First-principles data

r2SCAN+U run on In3VO6 (R-3) (remark: the magnetic order is undecided) finished: total magnetic moment = 2.0 μB/formula unit